Calculated properties

At the r2SCAN level, BaBe2(BO3)2 in Fddd (absolute temperature 600 K) shows a lattice thermal conductivity along the a axis within a single 100 nm grain of 1.9 W/mK, a κL along b in a single 100 nm grain of 1.9 W/mK and an intragrain lattice thermal conductivity along c for a grain size of 100 nm of 3.7 W/mK.
According to PBEsol, ε-Cu3Sb in Pmmn has a density of 9.06 g cm⁻³, a decomposition energy (negative if stable) of 71 meV/atom and a DOS(EF) of 0.28 per eV per atom.
According to r2SCAN, α-silver gallium oxide in R-3m has a calculated Eg of 1.10 eV. Experimentally, it has a band gap of 2.38 eV (α, delafossite).
According to r2SCAN, RbZn(HSeO3)2Cl in P2/c has an elastic tensor component C11 of 45.2 GPa, an elastic tensor component C12 of 16.0 GPa, an elastic tensor component C13 of 20.4 GPa, an elastic tensor component C22 of 28.2 GPa, an elastic tensor component C23 of 18.4 GPa and an elastic tensor component C33 of 87.3 GPa.
At the r2SCAN and r2SCAN+rVV10 level, Ba3Hf2S7 in I4/mmm shows a max. polar LO freq. of 421 cm⁻¹.
According to r2SCAN, the carbon–gallium complex (C(As)–Ga(As)) in zinc blende gallium(III) arsenide has a lowest energy found at a separation of 5.67 Å relative to the nearest-neighbor pair (charge state -3) of -0.06 eV.
At the r2SCAN level, Ca8Sn2Ge in C2/m shows a per-atom electron population of the occupied Ge(4p) states of 4.3 and a centre of gravity of the occupied Ge 4p states with respect to the Fermi energy of -1.86 eV.
At the HSE06 level, Cs3KCu2P2 in Pm shows a calculated Eg of 1.49 eV.
At the r2SCAN level, interstitial copper (Cu(i)) in V4WMo3O22 in Cc shows a V(host + one Cu atom) − V(host) of 18.4 Å3 and a change in total magnetization of the cell upon insertion of one Cu atom of 1.09 μB.
At the PBEsol level, W3FeCo4 in I4/mmm (at the lattice parameters of Cr3FeCo4) shows a near-Fermi-level density of states (DOS, window half-width ≈ 0.4 eV) of 0.829 states/eV per atom, a VRH shear modulus G of 209.4 GPa, a Young's modulus (Voigt–Reuss–Hill average) of 556.5 GPa, a largest single-site spin moment (m_max) of 0.383 μB and a polycrystalline Poisson's ratio ν (Hill average) of 0.329.
At the r2SCAN+rVV10 with HSE06 band edges level, a germanium monovacancy (V(Ge)) in ordered GeTe0.75Se0.25 in R3m (9b (0.16, 0.84, 0.33)) (remark: Its formation energy is below zero at every Fermi level, so either the crystal takes up this defect in bulk, or a competing phase that would limit it isn't listed) shows a (-/0) CTL above the VBM of 0.00 eV, a (-/0) CTL below the CBM of 0.48 eV, a (2-/-) CTL above the VBM of 0.00 eV and a (2-/-) CTL below the CBM of 0.48 eV.
At the r2SCAN level, an indium substitutional on silicon (In(Si)) in Hf2TiSiO8 in I-4m2 (on 1 of 4 sublattice sites) shows a ΔE_sub of 7.90 eV.
According to r2SCAN, Fe5Ga3 in Cmmm has a μ_0M_s of 1.50 T and an electron spin polarisation at εF of -12 %.
At the r2SCAN+rVV10 level, CuAl(001) (C2/m) deposited on PtAs2(100) (Pa-3) shows a minimum interfacial distance of 2.25 angstrom and an interface dipole of -0.70 eV.
At the HSE06+SOC level, electrons as charge carriers in RbIn3Cr2O8(OH)6 in R-3m (remark: The electrons are so heavy that they may hop rather than move in bands, which the calculation assumes) shows a S at carrier concentration 1e+18 cm⁻³ and T = 900 K of -837 μV K⁻¹, a S at carrier concentration 1e+19 cm⁻³ and T = 900 K of -638 μV K⁻¹, a S at carrier concentration 1e+20 cm⁻³ and T = 900 K of -440 μV K⁻¹ and a S at carrier concentration 1e+21 cm⁻³ and T = 900 K of -240 μV K⁻¹.
At the RPA@r2SCAN level, magnesium hafnate (MgHfO3) in R-3 shows a formation energy from the elements of -3.43 eV per atom.
According to r2SCAN, Zr12PdZn3 in P4/mmm has an EFG Vzz (Pd) of -1.44 ×10²¹ V/m², an asymmetry parameter η of the Pd EFG tensor of 0.00, an absolute value of the nuclear quadrupole coupling constant of palladium of 23.0 MHz and a frequency of the uppermost Pd NQR line of 6.89 MHz.
At the r2SCAN level, LaPt4ZnAl2 in R-3m shows a total DOS at the Fermi energy calculated with SOC of 0.36 per eV per atom and an atomization energy per atom with SOC of 5.14 eV per atom.
At the r2SCAN with HSE06 band edges level, a HfSi contact to Si(001) shows an n-SBH of 0.419 eV and a p-SBH of 0.700 eV. In experiments on HfSi on Si, the Schottky barrier for electrons is 0.53 eV (n-type Si).
At the r2SCAN level, rock salt gallium(III) nitride shows a density of 7.42 g cm⁻³ and a cohesive energy of 3.99 eV per atom. In the lab, GaN (wurtzite, P63mc) shows a density of 6.1 g/cm³ (300 K) and a cohesive energy of 4.64 eV per atom.
At the r2SCAN level, ZrFe5 in P6/mmm shows a Fermi-level DOS projected onto Zr 4d orbitals (per eV per Zr atom) of 0.46 and a Fermi-level DOS projected onto Fe 3d orbitals (per eV per Fe atom) of 0.39.
At the r2SCAN level, LaBS3 in Pna21 (absolute temperature 300 K) shows a 100 × F_cubic/F_harmonic at classical thermal displacements of 17, a four-phonon share of heat-carrying phonon scattering in per cent of 6 and a coherences' conductivity κC as a percentage of total lattice thermal conductivity of 11.
At the r2SCAN level, Y10In3Bi3 in P-62m shows a formation energy from the elements of -0.74 eV per atom.
According to r2SCAN+rVV10, CrSnS3 in R-3 has a shear modulus μ of 18.5 GPa, a Young's modulus of elasticity of 46.0 GPa, a Poisson's ratio of 0.24, a density of 4.23 g cm⁻³, a hydrostatic bulk modulus of 10.8 GPa and a universal anisotropy factor AU of 10.
At the r2SCAN+rVV10 level, C13H12N2O3 in P-1 shows a formation energy from the elements of -0.20 eV per atom.
At the vdW-DF2 level, XA-type Fe2CoSi ((001) plane strained biaxially by +3%) shows a calculated Eg of 0.00 eV.
At the r2SCAN level, BaB5O7F3 in Cmc21 shows a ΔE(VB1–VB2) of 0.00 eV.
According to r2SCAN, Sc5Hf in Amm2 (remark: metallic, and in good metals electrons carry most of the heat) has a B/G ratio of 1.68, a longitudinal sound velocity of 4.99 km s⁻¹, a shear-wave speed cs of 2.88 km s⁻¹, an average sound velocity of 3.20 km s⁻¹, a ΘD of 329 K and a κph,min of 0.71 W/mK.
According to r2SCAN+rVV10, C13H16N4O7 in P-1 has an electron effective mass along a of 8.8 mₑ.
At the HSE06 level, the BaNb4O11 (10-12) surface in P6322 (outermost layer O, subsurface O and 2 Nb, from the bulk band edges) shows a conduction band minimum below the vacuum level of 3.30 eV.
At the RPA, on RPBE's structures level, the L12 FePd3 (111) surface in Pm-3m shows an adsorption energy ΔE_ads of H at the random-phase approximation (RPA) level of -0.50 eV.
At the r2SCAN level, Mg2Zn3S2Se3 in Imm2 ((010) plane strained biaxially by -1%) shows a conduction-band effective mass of 0.19 mₑ.